Simulation summary

With r²SCAN+U, we obtain for CuCrF$_{5}$ (space group C2/m) a mean Bader charge on copper atoms of 1.47 e, a mean Bader charge on chromium atoms of 2.11 e and a mean Bader charge on fluorine atoms of -0.72 e.

Calculations on K$_{14}$Fe$_{4}$O$_{13}$ (space group P2$_{1}$/c) with r²SCAN+U yield a mean Bader charge on potassium atoms of 0.81 e, a mean Bader charge on iron atoms of 1.68 e and a mean Bader charge on oxygen atoms of -1.39 e.

With r²SCAN, we obtain for SrNb$_{10}$SiO$_{19}$ (space group P6$_{3}$) a mean Bader charge on strontium atoms of 1.70 e, a mean Bader charge on niobium atoms of 2.01 e, a mean Bader charge on silicon atoms of 3.33 e and a mean Bader charge on oxygen atoms of -1.32 e.

Calculations on Ta$_{8}$Nb$_{2}$Au (space group C2/m) with r²SCAN yield a mean Bader charge on tantalum atoms of 0.14 e, a mean Bader charge on niobium atoms of 0.19 e and a mean Bader charge on gold atoms of -1.51 e.